Simulation summary

1. Fe3GaAl2 (P4/mmm, no. 123): vdW-DF-cx cell volume (Z = 1) 70.72 Å³, volume per atom 11.79 Å³
2. vulcanite CuTe (Pmmn): vdW-DF3-opt2 conventional cell volume 90.04 Å³, number of atoms in the cell 4
3. Ba3LaV4O12 (Im-3m, no. 229): r²SCAN volume of the unit cell 483.6 Å³, number of formula units Z 2
4. In3Ga4AlSe12S8 (P2, no. 3): r²SCAN+rVV10 unit-cell volume (28 atoms) 671.7 Å³, volume per atom 23.99 Å³